Calculated properties

crystal, space group, method, result
Co3Zr7, No. 186, r2SCAN, imaginary part of the interband dielectric function at 0.5 eV 129; imaginary part of the interband dielectric function at 0.75 eV 76; imaginary part of the interband dielectric function at 1 eV 47; imaginary part of the interband dielectric function at 1.25 eV 35; imaginary part of the interband dielectric function at 1.5 eV 31; imaginary part of the interband dielectric function at 2 eV 27
AuPt2Y3, No. 65, r2SCAN, bare intraband plasma frequency ħω_p 6.16 eV; smallest principal value of unscreened ħω_p 5.68 eV; lowest volume plasmon energy Ep 11.17 eV; plasmonic figure of merit −ε′/ε″ at 633 nm 0.22; solar absorptivity of the opaque material 38 %; fraction of daylight transmitted by a 10-nm-thick film 48 %
HoBe13, Fm-3c, r2SCAN, bulk modulus B 115 GPa
Sr2NiRhO6, I4/m, r2SCAN+U, rms atomic displacement of strontium per Cartesian direction at 0 K 0.042 Å; rms atomic displacement of nickel per Cartesian direction at 0 K 0.038 Å; rms atomic displacement of rhodium per Cartesian direction at 0 K 0.030 Å; rms atomic displacement of oxygen per Cartesian direction at 0 K 0.061 Å